First-principles data

Compound; Symmetry; System; Theory; Remark; Result; expt.
KDyTe₂; R-3m, No. 166; -; HSE; 4f levels left out; computed lowest direct bandgap 2.97 eV; -
amorphous Si45La36Ta19 oxide; -; -; r²SCAN; a learned potential made the glass; ΔE_form -3.237 eV per atom; -
ordered GaP₀.₂As₀.₆Sb₀.₂; R3m, No. 160; +2.25% strain applied along the [11-20] axis; N12; -; computed band gap Eg 0.00 eV; -
Rb₃USb₃Se₈; R-3m, No. 166; -; r2SCAN+rVV10; -; spacing between the uppermost valence band and the next one of like spin 0.05 eV; -
AlB₂ (aluminium diboride); P6/mmm, No. 191; +0.5% strain applied along the [0001] axis; LDA; -; lowest ω_opt(Γ) (< 0 if imaginary) 297.7 cm^-1; -
rock-salt ZnO; Fm-3m; -; GGA-PBEsol; -; formation enthalpy -1.36 eV per atom; ZnO (P63mc): formation enthalpy = -350.46 kJ/mol, or -1.8161 eV/atom (single crystal, 298.15 K, calorimetry)
BaCa₂Ag₂Sn₂; R-3m, No. 166; -; r²SCAN; -; "volume-specific absorption cross-section σ_abs/V of a small sphere in H₂O (400–700 nm) 14 μm²/μm³; volume-specific absorption cross-section σ_abs/V of a small sphere in H₂O (700–1350 nm) 2.3 μm²/μm³"; -
ordered Sn₀.₅Si₀.₅; P6₃mc, No. 186; -; HSE; -; computed band gap Eg 0.71 eV; -
NaAcI₄; C2/m, No. 12; -; r2SCAN+rVV10; -; cell volume per atom 44.2 A^3/atom; -
Zr₅AlSn₂ (001) surface; I4/mcm, No. 140; -; r²SCAN; -; E_surf 1.61 J/m²; -
Sb₂Te₅; C2/m, No. 12; -; HSE06 + spin-orbit coupling; -; "σ/τ at zero doping and T = 300 K 0.00019 ×10¹⁸ per Ω m s; σ/τ at zero doping and T = 600 K 0.054 ×10¹⁸ per Ω m s; σ/τ at zero doping and T = 900 K 0.45 ×10¹⁸ per Ω m s"; -
AcSCl; P21/c; -; r2SCAN+rVV10; -; "mean Bader charge on actinium atoms 2.16 e; mean Bader charge on sulfur atoms -1.36 e; mean Bader charge on chlorine atoms -0.80 e"; -